Calculations on a (01-12)-oriented surface of EuBN2 [R-3c] (terminated by Eu over N) with r2SCAN yield a work function Φ of 3.14 eV.

Calculations on a (010)-oriented surface of TiTaO4 [Cmmm] (terminated by O over TiTaO2) with r2SCAN yield a work function Φ of 4.16 eV.

With r2SCAN, we obtain for a (100)-oriented surface of URhGa5 [P4/mmm] (terminated by URhGa2 over 3 Ga) a work function Φ of 3.94 eV.

Calculations on a (0001)-oriented film of TaRu3 (approximately 9 Å thick, with Al on the outermost Ru sites) with r2SCAN yield a work function Φ of 4.36 eV.

Calculations on a (10-10)-oriented surface of Y2SiSe [R-3m] (3.5-Å-thick slab) with r2SCAN yield a work function Φ of 4.04 eV.

Calculations on a (001)-oriented surface of In14N9 [I-4m2] with r2SCAN+rVV10 yield a work function Φ of 4.49 eV.

With PBEsol, we obtain for a (10-10)-oriented surface of AlTi4N3 MAX phase a work function Φ of 3.56 eV.

Calculations on a (001)-oriented surface of Y2PtSn [P2_1/m] (terminated by Y over Sn) with r2SCAN yield a work function Φ of 2.79 eV.